First-principles data

Q: What does DFT-LDA give for Heusler Co2FeGa?
A: The cell volume (16 atoms) is 172.8 Å³.

Task: estimate the HSE06+D3(BJ) result for trigonal InGa2TeSe2 (P3m1, no. 156).
Answer: cell volume (Z = 2) 321.3 Å³

Q: What does r2SCAN+rVV10 give for monoclinic GdSbBr6 (C2, no. 5)?
A: The cell volume is 551.2 Å³, the number of atoms in the cell is 16 and the volume per atom is 34.45 Å³.

Q: What does GGA-PBEsol give for hexagonal cadmium sulfide CdS (P63mc, no. 186)?
A: The cell volume is 196.9 Å³ and the number of atoms in the cell is 8.

Task: estimate the r²SCAN result for orthorhombic Nb-W compound NbW (Cmm2, no. 35).
Answer: cell volume 201.6 Å³ and number of atoms in the cell 12

Q: What does BEEF-vdW give for orthorhombic Ba3Gd2P4S16 (Pbcn, no. 60)?
A: The cell volume (100 atoms) is 2651 Å³.

Task: estimate the GGA-PBE result for MgZn2O3 (P3m1).
Answer: cell volume 147.9 Å³ and number of atoms in the cell 12

Q: What does BEEF-vdW give for hexagonal titanium technetium germanide TiTcGe (P-62m, no. 189)?
A: The cell volume (Z = 3) is 136.9 Å³.

Task: estimate the PET-OMat-S (machine-learned potential) result for Ta3Mo5 (Amm2).
Answer: cell volume 265.7 Å³ and number of formula units Z 2

Q: What does rigid-ion Morse (force field) give for fluorite-type SnO2?
A: The cell volume is 130.5 Å³ and the number of formula units Z is 4.

Task: estimate the r²SCAN result for Na3VSe4 (I-43m).
Answer: cell volume 395.5 Å³, number of atoms in the cell 16 and volume per atom 24.72 Å³

Q: What does r²SCAN give for monoclinic palladium gold germanide Pd8Au2Ge (C2/m, no. 12)?
A: The cell volume (Z = 2) is 338.8 Å³.

Task: estimate the r²SCAN result for orthorhombic iron germanide Fe2Ge (Pbcm, no. 57).
Answer: cell volume 146.4 Å³ and number of formula units Z 4

Task: estimate the r²SCAN result for BaMgPdZn (Cm).
Answer: cell volume (Z = 2) 211.9 Å³

Q: What does PET-OMAD-S+D3(BJ) (machine-learned potential) give for tetragonal barium calcium tungsten oxide Ba2CaWO6 (I4/m, no. 87)?
A: The cell volume is 286.0 Å³ and the number of formula units Z is 2.

Q: What does GGA-PBEsol give for U2Rh2In (P4/mbm)?
A: The cell volume is 197.7 Å³ and the number of atoms in the cell is 10.

Task: estimate the r²SCAN result for BaHfSi3S9 (P-6c2).
Answer: cell volume (28 atoms) 736.4 Å³

Q: What does WC give for cubic magnesium oxide MgO (F-43m, no. 216)?
A: The cell volume is 97.69 Å³ and the number of atoms in the cell is 8.

Q: What does r2SCAN+U give for Ni7O8 (P4/mmm)?
A: The cell volume (Z = 1) is 141.9 Å³.

Q: What does DFT-LDA give for monoclinic platinum cobalt silicide Pt3CoSi4 (Pm, no. 6)?
A: The cell volume (8 atoms) is 110.3 Å³ and the volume per atom is 13.78 Å³.

Q: What does r2SCAN+rVV10 give for tetragonal tin lead oxide SnPb3O4 (I4mm, no. 107)?
A: The cell volume is 306.8 Å³, the number of formula units Z is 2 and the volume per atom is 19.18 Å³.

Task: estimate the PET-OMAD-S (machine-learned potential) result for trigonal AuGeAs (P3m1, no. 156).
Answer: cell volume (3 atoms) 56.35 Å³

Task: estimate the PBE+U result for tetragonal praseodymium nickel antimonide PrNi2Sb2 (I4/mmm, no. 139) (remark: not the ground state; doubtful: the cell isn't fully relaxed).
Answer: cell volume 204.2 Å³ and number of atoms in the cell 10

Task: estimate the HSE result for tetragonal cadmium zinc sulfide CdZnS2 (P-4m2, no. 115).
Answer: cell volume 90.32 Å³ and number of atoms in the cell 4

Q: What does MACE-MPA-0 (machine-learned potential) give for NiGaGe (P4/nmm)?
A: The cell volume (Z = 2) is 89.46 Å³.

Q: What does rVV10 give for Cd3PbO4 (I4mm)?
A: The cell volume (16 atoms) is 277.5 Å³ and the volume per atom is 17.34 Å³.

Task: estimate the PET-OMAD-S (machine-learned potential) result for orthorhombic GeSi3 (Pmma, no. 51).
Answer: cell volume 164.9 Å³ and number of formula units Z 2

Task: estimate the GGA-PBE result for tetragonal CdGe4Se2Te3 (I4mm, no. 107).
Answer: cell volume 535.3 Å³ and number of atoms in the cell 20

Task: estimate the r2SCAN+D3(BJ) result for trigonal Sc2CH2 (P-3m1, no. 164).
Answer: cell volume 53.08 Å³ and number of atoms in the cell 5

Q: What does GGA-PBEsol give for CuAu-I ordered InGaAs2?
A: The cell volume (4 atoms) is 101.6 Å³ and the volume per atom is 25.40 Å³.

Task: estimate the GGA-PBEsol result for Pb3Sn2S7 (I4/mmm).
Answer: cell volume 579.6 Å³, number of atoms in the cell 24 and volume per atom 24.15 Å³

Q: What does GGA-PBE give for orthorhombic tantalum oxide Ta2O5 (Pmmn, no. 59)?
A: The cell volume (Z = 2) is 198.4 Å³.